compound	symmetry	theory	lowest Γ-point phonon frequency excluding acoustic modes (imaginary reported as negative) [1/cm]	isotropically averaged linear thermal expansion coefficient (TEC) at 300 K [ppm/K]	Grüneisen constant γ at 300 K	constant-pressure heat capacity at 300 K [J/(mol K)]	S at 298.15 K [J/(mol K)]
MgAgAs-type AuScSn	-	PET-OMAD-S (machine-learned potential)	150.7	11.18	1.771	72.75	111.78
Ga3NAs2	I-4m2	PET-OMAD-S (machine-learned potential)	65.96	8.754	1.151	135.12	174.36